{"compound": "Co1 Mg1 O2", "space_group": "C2/c, No. 15", "method": "r2SCAN+U", "formation energy from the elements [eV atom⁻¹]": -2.14}
{"compound": "Be2 K2 O3", "space_group": "R-3m, No. 166", "method": "r2SCAN+rVV10", "mass per unit volume [g cm⁻³]": 2.47, "energy above the lowest-energy combination of other phases [meV/atom]": 56, "cohesive energy (E_coh) [eV atom⁻¹]": 4.89}
{"compound": "RuAgCu2", "space_group": "P3m1", "method": "r2SCAN", "bulk modulus B [GPa]": 173}
{"compound": "C1 Hf1 N2 Zr2", "space_group": "P-3m1, No. 164", "method": "PBEsol", "product of resistivity and electron mean free path in the ab plane [10⁻¹⁶ Ω m²]": 8.516, "out-of-plane (c-axis) ρλ product [10⁻¹⁶ Ω m²]": 10.48, "Poisson's ratio (Hill)": 0.222, "longitudinal wave speed c_L in a polycrystal [km s⁻¹]": 7.281, "S-wave velocity of the polycrystalline material [km s⁻¹]": 4.350, "θ_D from elastic constants [K]": 625.9}
{"compound": "TlI-type AgCl", "space_group": "Cmcm", "method": "HSE06", "calculated smallest direct gap [eV]": 3.52, "experiment": "AgCl (phase not stated): smallest direct gap 5.46 eV (4.2 K, exciton peak plus binding energy, optical absorption)"}
{"compound": "Cu1 In3 Tl1", "space_group": "P4/nmm, No. 129", "method": "r2SCAN", "net magnetization [μB/atom]": 0.00}
{"compound": "rock-salt ScSe", "space_group": "Fm-3m", "method": "r2SCAN+rVV10", "DOS within ~0.2 eV of E_F [states/eV per atom]": 0.596, "average band velocity magnitude at E_F [10⁵ m/s]": 6.721}
{"compound": "Ir7 V9", "space_group": "I4/mmm, No. 139", "method": "PBE", "net magnetization [μB/atom]": 0.00}
{"compound": "PtPdSi", "space_group": "C2/m", "system": "Au substituting for Pd, 1 in 8", "method": "PBE", "remark": "doubtful: it includes the strain energy of another functional's geometry", "substitution energy [eV]": 1.13}
{"compound": "LuOCl", "space_group": "R-3m", "method": "r2SCAN+rVV10", "static ε_r": 7.4}
{"compound": "P1 Ti1 W1", "space_group": "Pnma, No. 62", "method": "PBEsol", "calculated electronic band gap [eV]": 0.00}
{"compound": "Hf1 O4 V1", "system": "(010) film, about 13 Å thick ({110} on the underlying tetragonal axes)", "method": "PBEsol", "net magnetization [μB/atom]": 0.17}